crystal  space group  case  theory  remark  result
Ba2AgInTe5  Cmc21  -  r2SCAN+rVV10 shifted to the HSE06 gap  -  refractive index at 589 nm (along a) 3.00; refractive index at 589 nm (along b) 2.98; refractive index at 589 nm (along c) 4.44
Ra2CmSbO6  Fm-3m  -  r2SCAN  -  electrons per atom (filled shells, Sb 5p) 1.1; band centre from the valence band top (filled shells, Sb 5p) -4.98 eV; electrons per atom (filled shells, O 2p) 5.1; band centre from the valence band top (filled shells, O 2p) -2.67 eV
Gd3TaO7  P-1  -  r2SCAN  -  bulk over shear modulus 1.96; longitudinal sound speed 5.72 km/s; transverse sound speed 3.15 km/s; mean sound speed 3.51 km/s; Debye temperature 436 K; minimum lattice thermal conductivity 1.2 W/(m K)
La2OS2  Pnma  -  r2SCAN  -  static dielectric constant 19.4
Ta5Nb4Rh2  C2/m  -  r2SCAN  -  field gradient Vzz (Rh) -7.13 ×10²¹ V/m²; field gradient's asymmetry (Rh) 0.54
NaNpO4  Cmmm  -  r2SCAN shifted to the HSE06 gap  -  refractive index at long wavelengths 2.15; electronic permittivity 4.64; refractive index at 589 nm 2.30; birefringence at long wavelengths 0.614; birefringence at 589 nm 0.801; Abbe number 8.3
Cd2TeS  I-42d  -  r2SCAN+rVV10  -  bulk modulus 52 GPa
Ta2Ni  Fmmm  -  r2SCAN  -  density of states within about 0.2 eV of the Fermi level 0.858 states/eV per atom; mean Fermi velocity 4.149 10⁵ m/s
Fe2Pd6Ga  C2/m  -  r2SCAN  -  plasma frequency 4.80 eV; rms Fermi velocity 5.21 ×10⁵ m/s; resistivity times mean free path 13.4 ×10⁻¹⁶ Ω m²; lowest plasma frequency 4.33 eV; highest plasma frequency 5.44 eV; resistivity times mean free path along best axis 10.4 ×10⁻¹⁶ Ω m²
Ba2Co3Rh3Pb4  P6/mmm  periodic 2/2 multilayer  PBEsol+DMFT  -  theoretical band gap 0.00 eV
Y2AuSi3  Fddd  -  r2SCAN  -  mean ε2 of the transitions between bands from 800 to 2500 nm 17.1; mean absorption of a small sphere in water from 700 to 1350 nm 4.5 μm² per μm³; mean absorption of a small sphere in water from 400 to 700 nm 13.6 μm² per μm³
K2NiF4-type Ca2GeO4  I4/mmm  Al on Ge's site, in the growth that favours it most  r2SCAN with HSE06 band edges  further charges may be stable  formation energy with Fermi level at valence band top (charge +1) 1.18 eV
CsRbZnSn  P21/m  -  r2SCAN + SOC  -  valence spin splitting 0.00 meV; valence spin splitting coefficient α 0.00 eV Å; conduction spin splitting 0.00 meV; conduction spin splitting coefficient α 0.00 eV Å
K2CdPuS4  P2/m  -  r2SCAN+rVV10  -  electron mass (along b) 2.8 m_e; electron mass (at 8° from a) 3.6 m_e; electron mass (at 8° from the normal to the ab plane) 17 m_e
La4Y2O9  P-3m1  -  PBEsol  -  long-wavelength refractive index (mean over directions) 2.187; birefringence (extraordinary less ordinary index) -0.029
TiV2Sb  P42/mmc  -  r2SCAN  -  net magnetic moment 0.00 μB per atom
V2Pt9Ga  P4/mmm  -  r2SCAN  -  bulk modulus 249 GPa
Cs2KRbS2  P-4m2  -  HSE03+SOC  -  lowest optical phonon at the zone centre (negative if imaginary) 38.19 cm⁻¹
Ba3Ni on amorphous HfSiO4  -  -  r2SCAN with HSE06 band edges  a learned potential made the glass; doubtful  hole barrier 5.184 eV
TaNiAs2  Pnma  -  r2SCAN  -  absorption of a small sphere in water (400 to 700 nm) 13 μm²/μm³; absorption of a small sphere in water (700 to 1350 nm) 4.8 μm²/μm³
C10H13NO4  P-1  -  r2SCAN+rVV10  -  electron density of states mass 2.4 m_e; effective density of conduction states at 300 K 9.5e+19 per cm³; distance to the next conduction band 0.08 eV; hole mass 18 m_e; hole density of states mass 12 m_e; effective density of valence states at 300 K 9.9e+20 per cm³
MgHgSe2  P1  antimony substituting for mercury (site 1 of 2), 1-in-8 replacement  r2SCAN  -  lattice constant a 4.062 Å; lattice constant b 6.706 Å; lattice constant c 8.135 Å; mean distance from the doped site to its 3 nearest neighbours 2.617 Å; change in volume per atom 1.463 %
Fe5Ni  Cmmm  -  r2SCAN  -  wavelength (dip in reflectance) 400 nm; reflectance (dip in reflectance) 49 %
amorphous HfYSiOx (Hf:Y:Si = 49:33:18)  -  -  r2SCAN with HSE06's shift  a learned potential made the glass  theoretical Tauc gap 5.739 eV; refractive index at 633 nm 1.955
Rb3PdH5  P4/mbm  hydrogen-site vacancy, at (0, 0, 0.5) on the 2b Wyckoff position  HSE06  further charges may be stable  transition level above valence band (+1/0) 2.64 eV; transition level below conduction band (+1/0) 1.16 eV; transition level above valence band (0/-1) 3.53 eV; transition level below conduction band (0/-1) 0.27 eV
TlSrUCl6  P-31c  -  r2SCAN+U  -  mean Bader charge (Tl) 0.80 e; mean Bader charge (Sr) 1.64 e; mean Bader charge (U) 2.14 e; mean Bader charge (Cl) -0.76 e
Ca2MgAsP  Cmc21  -  r2SCAN  -  quadrupole coupling size (As) 34.3 MHz; highest NQR line (As) 18.2 MHz; field gradient Vzz (P) 1.97 ×10²¹ V/m²; field gradient's asymmetry (P) 0.03
antifluorite dimagnesium carbide(3 3 1) slab  -  terminated by Mg over C, from the bulk band edges  HSE06  -  surface ionization energy 3.94 eV
AgSnGaF6  P3  +0.75% (0001) biaxial strain  r2SCAN+rVV10  -  lattice constant a 5.603 Å; lattice constant c 4.327 Å; density 5.791 g/cm³; mean distance to the nearest neighbour 2.028 Å; shortest distance from Sn to its first shell of neighbours 2.382 Å; longest distance from Sn to its first shell of neighbours 2.474 Å
RbAg2F3  Pmmn  -  r2SCAN  -  electron mass (along b) 0.46 m_e; electron mass (along c) 0.48 m_e; electron mass (along a) 0.61 m_e
CaNi4Sn2  I4/mcm  -  r2SCAN  -  shear modulus 36 GPa; Young's modulus 98 GPa
cementite-type Cr3C(010)/monoclinic Ba3As14(011)  -  -  r2SCAN+rVV10  -  shortest distance across 2.36 Å; interface dipole 0.395 eV